Calculated properties

monoclinic cesium tantalum niobium sulfide CsTaNbS4 (space group No. 11); r2SCAN meta-GGA; net magnetisation per formula unit: 0.00 μ_B
tetragonal intermetallic ScTiMn2 (space group No. 123); r2SCAN meta-GGA (remark: doubtful; another spin order may be lower); net magnetisation per formula unit: 4.75 μ_B